K2AgAuS2 (Ama2, No. 40) by AM05 (remark: doubtful: it includes the strain energy of another functional's geometry) => total energy with respect to the P-6m2 configuration with 0% unlike-atom pairs 4.842 meV/atom